At the LDA level, FeRh2In in P4/mmm (at 3 GPa) shows a calculated electronic band gap of 0.00 eV.